Calculated properties

Formula	Space group	System	Method	ΔH_f [eV/atom]
CrSe2	C2/m	-	r2SCAN	-0.62
Ca5Al2Sn	I4/mcm	-	r2SCAN	-0.40
CaCuO2	Cmcm	-	r²SCAN+U	-2.05
Co2Fe4Se5Te	P-6m2	-	r2SCAN	-0.20
Bi2CaSn	I-42d	-	r2SCAN	-0.25
CoNb2Zn	P4/mmm	-	PET-OMat-S (machine-learned potential)	-0.04
Al4Co2Pt	R-3m	R-3m order with 50% unlike pairs	PET-OMat-S (machine-learned potential)	-0.69
Al5Cu	P-3m1	-	PET-OMat-S (machine-learned potential)	-0.04